First-principles data

| compound | space group | case | method | Seebeck coefficient at 300 K (doping 1e+18 per cm³) [μV/K] | Seebeck coefficient at 300 K (doping 1e+19 per cm³) [μV/K] | Seebeck coefficient at 300 K (doping 1e+20 per cm³) [μV/K] | Seebeck coefficient at 300 K (doping 1e+21 per cm³) [μV/K] |
|---|---|---|---|---|---|---|---|
| ZnSnSbP | Cc | holes | HSE06+SOC | 352 | 174 | 68 | 30 |